Simulation summary

compound; symmetry; system; method; remark; result
Sr2YAlTe5; Cmc21, #36; F_Te center, site 4a at 0 0.5 0.42, in the growth that favours it most; r²SCAN+rVV10 with HSE06 band edges; further charges may be stable; formation energy with Fermi level in mid gap 0.93 eV
GeAsP; P21, #4; -; HSE06 with spin–orbit coupling; -; "undoped Seebeck coefficient (best conducting, 900 K) -47 μV/K; undoped Seebeck coefficient (second, 900 K) -302 μV/K; undoped Seebeck coefficient (third, 900 K) -406 μV/K"
Fe3PdPt2; Imma, #74; -; r2SCAN; -; "magnetisation 1.49 T; spin polarisation at Fermi level -59 %"
Ag6BiCl12; R-3, #148; -; r²SCAN+rVV10; -; site moments (Ag) 0.06 μB
TiW7; P4/mmm; dilute Al solute; r2SCAN; it replaces W; "heat of solution at saturation 0.87 eV; change of volume -0.4 Å³ per solute atom"
TlTaOBr4; C2, #5; -; r²SCAN+rVV10; -; "hole density of states mass 0.85 m_e; effective density of valence states at 300 K 1.9e+19 per cm³; distance to the next valence band 0.59 eV"
SrLi2Au2Al2; R-3m; on the lattice of SrMg2Au2Al2; HSE06; -; calculated band gap 0.00 eV
BiRhSbO6; P-31c; -; r2SCAN; -; "magnetisation 0.094 T; spin polarisation at Fermi level -78 %"
TmMnO3; Pnma, #62; -; r²SCAN+U; 4f levels left out; "energy above hull 30 meV/atom; density 8.20 g/cm³; net moment without 4f moments 4 μB per formula unit"
V3WCr2; P4/mmm, #123; -; r2SCAN; -; "shear modulus 68.8 GPa; Young's modulus 181 GPa; Poisson ratio 0.31; density 9.14 g/cm³; hydrostatic bulk modulus 161 GPa; universal anisotropy index 0.86"
Sc3PdN; Pm-3m, #221; -; r2SCAN; -; "colour CIELAB (L*) 69; colour CIELAB (a*) 0.00; colour CIELAB (b*) 1; colour CIELAB (C*) 1"
MgBeGe2P4; I-4, #82; -; HSE06; -; calculated band gap 1.93 eV
tetradymite Bi2Te2S; -; v_Te center, in the growth that favours it most; r²SCAN+rVV10 with HSE06 band edges; further charges may be stable; "formation energy with Fermi level at valence band top (charge +2) 0.15 eV; formation energy with Fermi level at valence band top (charge +1) 0.90 eV; formation energy with Fermi level at valence band top (charge 0) 1.31 eV"
LiV2O6H; C2/c; -; r2SCAN; -; "quadrupole coupling size (V) 4.25 MHz; highest NQR line (V) 0.879 MHz; field gradient Vzz (H) 0.64 ×10²¹ V/m²; field gradient's asymmetry (H) 0.22; quadrupole coupling size (H) 0.044 MHz; highest NQR line (H) 0.035 MHz"
rhombohedral B(01-12) grown on tetragonal Ba2OTe(001); -; -; r²SCAN+rVV10; -; "work of separation 1.12 J/m²; shortest distance across 2.34 Å; interface dipole 2.26 eV"
YAuS2; R-3m; Mg on Y's site, in the growth that favours it most; r²SCAN+rVV10 with HSE06 band edges; -; formation energy with Fermi level in mid gap 0.08 eV
Ga3AlP4; I-42m; Cr on Ga's site, site 2a at 0 0 0; r²SCAN with HSE06 band edges; -; emission width at 300 K (hole capture at charge -1) 0.22 eV
Ag6ZrF12; R-3, #148; -; r2SCAN; may be too low, without LO-TO splitting; highest phonon frequency 579 cm-1
cubic TbMg(110) grown on orthorhombic BaCu2Se2(001); -; -; r²SCAN+rVV10; -; shortest distance across 2.49 Å
Zn3Ta2O8; C2/c, #15; at 600 K; r2SCAN; -; "frequency below which heat is carried (50%) 39 cm-1; frequency below which heat is carried (90%) 141 cm-1"
CaRh3O6; P21/m; -; r2SCAN; -; "field gradient Vzz (Ca) -1.09 ×10²¹ V/m²; field gradient's asymmetry (Ca) 0.71; quadrupole coupling size (Ca) 1.08 MHz; highest NQR line (Ca) 0.219 MHz"
KSb; P21/c, #14; -; r²SCAN+rVV10; -; bulk modulus 18 GPa
GeSi7O16; P3121; electrons; HSE06 with spin–orbit coupling; -; "Seebeck coefficient at 900 K (doping 1e+18 per cm³) -558 μV/K; Seebeck coefficient at 900 K (doping 1e+19 per cm³) -361 μV/K; Seebeck coefficient at 900 K (doping 1e+20 per cm³) -177 μV/K"
CeRu2P2; I4/mmm, #139; -; r2SCAN; -; "elastic constant (C11) 328 GPa; elastic constant (C12) 130 GPa; elastic constant (C13) 78.3 GPa; elastic constant (C33) 152 GPa; elastic constant (C44) 104 GPa; elastic constant (C66) 156 GPa"